SrAg<sub>2</sub>PbCl<sub>6</sub> (R-3), +0.75% strain applied along the [1-100] axis / SG4 (remark: doubtful: the k-points may have missed a band edge, or a crossing of bands) / computed band gap 3.20 eV
Ag2HgGeTe2S2 (C2) / r2SCAN + SOC (remark: The undoped crystal's own electrons and holes change the coefficient by 10 μV/K or more up to 10¹⁹ per cm³ at 600 K and up to 10²⁰ at 900 K, and the second set's often at heavier doping and lower temperature too. Those values, of which some even have their sign reversed, hang on the gap, and on giving electrons and holes the same relaxation time. r2SCAN usually makes a gap too narrow. HSE06 gives these bands a gap of 0.75 eV) / Seebeck coefficient S of the undoped material at 300 K -355 uV/K / Seebeck coefficient S of the undoped material at 600 K -204 uV/K / Seebeck coefficient S of the undoped material at 900 K -155 uV/K
beta-ReCl<sub>4</sub> / r2SCAN+rVV10 / energy separation to the next valence band of the same spin 0.00 eV
SrNi2Ga2 (P4/nmm) / r²SCAN / Sr 4d partial density of states at the Fermi level per eV per Sr atom 0.40 / Ni 3d partial density of states at the Fermi level per eV per Ni atom 0.64 / Ga 4s partial density of states at the Fermi level per eV per Ga atom 0.061 / Ga 4p partial density of states at the Fermi level per eV per Ga atom 0.48
V<sub>2</sub>MnRu (Fm-3m) / r²SCAN / electronic DOS at the Fermi energy 0.76 per eV per atom
Y<sub>2</sub>RuB<sub>10</sub> (Pbam) / r²SCAN / K<sub>0</sub> 186 GPa
MnPd<sub>9</sub>Ag<sub>2</sub> (P4/mmm) / r²SCAN / rigidity modulus 49.8 GPa / elastic modulus 135 GPa / Poisson's ratio 0.36 / density 11.1 g cm⁻³ / modulus of hydrostatic compression 161 GPa / universal elastic anisotropy (A<sub>U</sub>) 1.5
orthorhombic Cr<sub>3</sub>C<sub>2</sub> (001) on top of monoclinic Li<sub>3</sub>TaO<sub>4</sub> (001) / r2SCAN+rVV10 / minimum distance across the interface d<sub>min</sub> 2.02 Å / interface dipole 1.89 eV